Calculated properties

| formula | symmetry | case | theory | remark | result |
|---|---|---|---|---|---|
| cubic perovskite RbPbF3 | Pm-3m | - | r2SCAN+rVV10 | without LO-TO splitting | top optical phonon 199 cm-1 |
| GaAlN₂ | P3m1 | (11-20) biaxial strain, ε = -1% | DFT (r2SCAN) | - | volume 10.8 Å³/atom |
| CsInBr₂Cl | I4/mmm | - | r2SCAN+rVV10 with independent particles and HSE06's gap, where absorption reaches 1 per μm | by direct transitions alone, 0.75 eV above the indirect gap | photon energy at which absorption reaches 1 per μm 2.11 eV |
| HfTaCu₂ | P-6m2 | - | DFT-PBEsol | - | density of states within about 0.2 eV of the Fermi level 0.802 states/eV per atom; mean Fermi velocity 2.920 10⁵ m/s; shear modulus (Hill average) 38.29 GPa; Young's modulus (Hill average) 105.5 GPa; elastic constant C11 186.5 GPa; elastic constant C12 134.9 GPa |